BaS6Sn3 in No. 11
functional: r2SCAN+rVV10 shifted to the HSE06 gap
refractive index at long wavelengths: 3.01
electronic permittivity: 9.08
refractive index at 589 nm: 2.81
birefringence at long wavelengths: 0.293
birefringence at 589 nm: 0.849
onset of direct absorption at 1 per μm: 1.44 eV

Cr3K2O10 in No. 14
functional: r2SCAN shifted to the HSE06 gap
refractive index at long wavelengths: 1.95
electronic permittivity: 3.81
refractive index at 589 nm: 2.03
birefringence at long wavelengths: 0.075
birefringence at 589 nm: 0.082
Abbe number: 16

Cl4I2PdRb2 in No. 139
functional: r2SCAN+rVV10 shifted to the HSE06 gap
refractive index at long wavelengths: 2.80
electronic permittivity: 7.85
birefringence at long wavelengths: 1.730
birefringence at 589 nm: 0.012
onset of direct absorption at 1 per μm: 1.66 eV
calculated onset above band gap: 0.32 eV

C10H16BrCuN4S2 in No. 15
functional: r2SCAN+rVV10 shifted to the HSE06 gap
refractive index at long wavelengths: 1.77
electronic permittivity: 3.13
refractive index at 589 nm: 1.81
birefringence at long wavelengths: 0.116
birefringence at 589 nm: 0.143
Abbe number: 23

tetragonal potassium borohydride
functional: r2SCAN shifted to the HSE06 gap
refractive index at long wavelengths: 1.51
electronic permittivity: 2.29
refractive index at 589 nm: 1.53
birefringence at long wavelengths: 0.003
birefringence at 589 nm: 0.003
Abbe number: 50
observed: KBH4 (cubic, Fm-3m): refractive index 1.494 (at 589 nm, 298 K)

Br6CdFe2I2 in No. 147
functional: r2SCAN+U+rVV10 shifted to the HSE06 gap
refractive index at long wavelengths: 2.09
electronic permittivity: 4.36
refractive index at 589 nm: 3.10
birefringence at long wavelengths: 0.245
birefringence at 589 nm: 1.932
onset of direct absorption at 1 per μm: 2.01 eV

C2CsLaO6 in No. 15
functional: r2SCAN shifted to the HSE06 gap
refractive index at long wavelengths: 1.66
electronic permittivity: 2.76
refractive index at 589 nm: 1.68
birefringence at long wavelengths: 0.102
birefringence at 589 nm: 0.107
Abbe number: 55

H4Na2O7Te2 in No. 2
functional: r2SCAN shifted to the HSE06 gap
refractive index at long wavelengths: 1.75
electronic permittivity: 3.06
refractive index at 589 nm: 1.79
birefringence at long wavelengths: 0.163
birefringence at 589 nm: 0.185
Abbe number: 29

H2SSeSi in No. 1
functional: r2SCAN+rVV10 shifted to the HSE06 gap
refractive index at long wavelengths: 2.12
electronic permittivity: 4.49
refractive index at 589 nm: 2.20
birefringence at long wavelengths: 0.124
birefringence at 589 nm: 0.161
onset of direct absorption at 1 per μm: 3.46 eV

Bi2CrO6 in No. 41
functional: r2SCAN shifted to the HSE06 gap
refractive index at long wavelengths: 2.53
electronic permittivity: 6.40
refractive index at 589 nm: 2.76
birefringence at long wavelengths: 0.111
birefringence at 589 nm: 0.217
onset of direct absorption at 1 per μm: 2.72 eV

MgNbOsAl in F-43m
functional: r2SCAN shifted to the HSE06 gap
refractive index at long wavelengths: 4.82
electronic permittivity: 23.2
refractive index at 589 nm: 6.35
onset of direct absorption at 1 per μm: 1.62 eV
calculated onset above band gap: 0.84 eV
onset of direct absorption at 10 per μm: 1.66 eV

AuFr5O2Te in No. 123
functional: r2SCAN+rVV10 shifted to the HSE06 gap
refractive index at long wavelengths: 1.97
electronic permittivity: 3.87
refractive index at 589 nm: 2.07
birefringence at long wavelengths: 0.086
birefringence at 589 nm: 0.123
onset of direct absorption at 1 per μm: 2.88 eV

potassium orthogermanate in No. 2
functional: r2SCAN shifted to the HSE06 gap
refractive index at long wavelengths: 1.61
electronic permittivity: 2.60
refractive index at 589 nm: 1.63
birefringence at long wavelengths: 0.013
birefringence at 589 nm: 0.014
Abbe number: 42

C10H8CuN10 in P21/c
functional: r2SCAN+rVV10 shifted to the HSE06 gap
refractive index at long wavelengths: 1.72
electronic permittivity: 2.95
refractive index at 589 nm: 1.75
birefringence at long wavelengths: 0.415
birefringence at 589 nm: 0.448
Abbe number: 33

Ba2F6Hg in No. 71
functional: r2SCAN shifted to the HSE06 gap
refractive index at long wavelengths: 1.58
electronic permittivity: 2.51
refractive index at 589 nm: 1.60
birefringence at long wavelengths: 0.004
birefringence at 589 nm: 0.004
Abbe number: 56

CsF5PdZn in No. 74
functional: r2SCAN shifted to the HSE06 gap
refractive index at long wavelengths: 1.62
electronic permittivity: 2.63
refractive index at 589 nm: 1.64
birefringence at long wavelengths: 0.049
birefringence at 589 nm: 0.058
Abbe number: 35

Cs2HgK2Sb2 in No. 166
functional: r2SCAN+rVV10 shifted to the HSE06 gap
refractive index at long wavelengths: 2.42
electronic permittivity: 5.87
refractive index at 589 nm: 3.34
birefringence at long wavelengths: 0.755
birefringence at 589 nm: 1.983
onset of direct absorption at 1 per μm: 1.90 eV

CaCoN3 in No. 12
functional: r2SCAN shifted to the HSE06 gap
refractive index at long wavelengths: 2.64
electronic permittivity: 6.98
refractive index at 589 nm: 3.01
birefringence at long wavelengths: 1.507
birefringence at 589 nm: 2.162
onset of direct absorption at 1 per μm: 1.89 eV

B2BaCdO5 in No. 5
functional: r2SCAN shifted to the HSE06 gap
refractive index at long wavelengths: 1.71
electronic permittivity: 2.92
refractive index at 589 nm: 1.73
birefringence at long wavelengths: 0.059
birefringence at 589 nm: 0.062
Abbe number: 51

ivsite (HNa3O8S2)
functional: r2SCAN shifted to the HSE06 gap
refractive index at long wavelengths: 1.49
electronic permittivity: 2.22
refractive index at 589 nm: 1.50
birefringence at long wavelengths: 0.011
birefringence at 589 nm: 0.012
Abbe number: 85
observed: refractive index 1.479 (at 589 nm, greatest principal value)

HPSr in No. 11
functional: r2SCAN shifted to the HSE06 gap
refractive index at long wavelengths: 2.39
electronic permittivity: 5.71
refractive index at 589 nm: 2.69
birefringence at long wavelengths: 0.078
birefringence at 589 nm: 0.173
onset of direct absorption at 1 per μm: 2.39 eV

BiGa2Te4 in No. 87
functional: r2SCAN+rVV10 shifted to the HSE06 gap
refractive index at long wavelengths: 3.49
electronic permittivity: 12.2
refractive index at 589 nm: 3.90
birefringence at long wavelengths: 0.341
birefringence at 589 nm: 0.522
onset of direct absorption at 1 per μm: 1.17 eV

C2H6Cl4STe in P21/c
functional: r2SCAN+rVV10 shifted to the HSE06 gap
refractive index at long wavelengths: 2.06
electronic permittivity: 4.23
refractive index at 589 nm: 2.18
birefringence at long wavelengths: 0.097
birefringence at 589 nm: 0.151
Abbe number: 10

CsBC2F8 in P21/m
functional: r2SCAN shifted to the HSE06 gap
refractive index at long wavelengths: 1.41
electronic permittivity: 1.98
refractive index at 589 nm: 1.41
birefringence at long wavelengths: 0.022
birefringence at 589 nm: 0.023
Abbe number: 100

Br8Fe2Ir in No. 8
functional: r2SCAN+U+rVV10 shifted to the HSE06 gap
refractive index at long wavelengths: 2.21
electronic permittivity: 4.89
refractive index at 589 nm: 2.47
birefringence at long wavelengths: 0.253
birefringence at 589 nm: 0.596
onset of direct absorption at 1 per μm: 1.81 eV

Cs2HfTe6Tm2 in No. 12
functional: r2SCAN+rVV10 shifted to the HSE06 gap
refractive index at long wavelengths: 2.60
electronic permittivity: 6.78
refractive index at 589 nm: 3.23
birefringence at long wavelengths: 0.267
birefringence at 589 nm: 0.803
onset of direct absorption at 1 per μm: 2.11 eV

Ag2NiSe4V in No. 111
functional: r2SCAN+rVV10 shifted to the HSE06 gap
refractive index at long wavelengths: 2.84
electronic permittivity: 8.07
refractive index at 589 nm: 2.29
birefringence at long wavelengths: 0.461
birefringence at 589 nm: 0.836
onset of direct absorption at 1 per μm: 1.38 eV

Bi3K3S8U in No. 166
functional: r2SCAN+rVV10 shifted to the HSE06 gap
refractive index at long wavelengths: 2.42
electronic permittivity: 5.85
refractive index at 589 nm: 2.56
birefringence at long wavelengths: 0.239
birefringence at 589 nm: 0.297
onset of direct absorption at 1 per μm: 2.95 eV

F6OsRbTl in No. 149
functional: r2SCAN shifted to the HSE06 gap
refractive index at long wavelengths: 1.57
electronic permittivity: 2.46
refractive index at 589 nm: 1.62
birefringence at long wavelengths: 0.047
birefringence at 589 nm: 0.111
onset of direct absorption at 1 per μm: 2.25 eV

BiGaO6Se in No. 163
functional: r2SCAN shifted to the HSE06 gap
refractive index at long wavelengths: 2.15
electronic permittivity: 4.60
refractive index at 589 nm: 2.22
birefringence at long wavelengths: 0.030
birefringence at 589 nm: 0.037
Abbe number: 19

MgMnO8P2Sr in No. 2
functional: r2SCAN+U shifted to the HSE06 gap
refractive index at long wavelengths: 1.66
electronic permittivity: 2.77
refractive index at 589 nm: 1.68
birefringence at long wavelengths: 0.019
birefringence at 589 nm: 0.020
Abbe number: 70

K4ZrO4 in P-1
functional: r2SCAN shifted to the HSE06 gap
refractive index at long wavelengths: 1.65
electronic permittivity: 2.73
refractive index at 589 nm: 1.68
birefringence at long wavelengths: 0.013
birefringence at 589 nm: 0.013
Abbe number: 38